[r2SCAN+U] monoclinic Co3AsO8 (C2/m): largest atomic moment = 1.03 μB, magnetisation = 0.00 T, lead of parallel spins over the best other order = -5 meV per magnetic atom
[PBEsol] tetragonal SnPb2S2Se (I4/mmm), (001) in-plane biaxial strain of +0.75%: lowest optical phonon at the zone centre (negative if imaginary) = 24.01 cm⁻¹
[r2SCAN] tetragonal InLi3P2 (I-42d): energy of formation = -0.71 eV/atom
[r2SCAN] orthorhombic AlNi2Co2Ce (Cmmm): volume = 14.0 Å³/atom